Task: estimate the DFT (r2SCAN) result for hexagonal Sc2CdN in P6_3/mmc.
Answer: net moment per formula unit 0.15 μB

Q: What does PBEsol+SOC give for rhombohedral CoNi in R-3m?
A: The net moment per formula unit is 2.23 μB.

Q: What does DFT (r2SCAN) give for monoclinic Rb4HgS3 in Cc?
A: The net moment per formula unit is 0.00 μB.

Task: estimate the DFT (r2SCAN) result for tetragonal PaMnAsO in P4/nmm.
Answer: net moment per formula unit 3.01 μB

Task: estimate the DFT (PBE) result for tetragonal K2CuFeF6 in P4/mmm (remark: another spin order may be lower).
Answer: net moment per formula unit 4.56 μB

Q: What does DFT (r2SCAN) give for rhombohedral Zn2GaAl3O8 in R-3m?
A: The net moment per formula unit is 0.00 μB.

Task: estimate the DFT (PBE) result for tetragonal PbVO2Se in P4/mmm (remark: another spin order may be lower).
Answer: net moment per formula unit 1.08 μB

Task: estimate the r²SCAN+rVV10 result for cubic Li2PdGe in F-43m.
Answer: net moment per formula unit 0.00 μB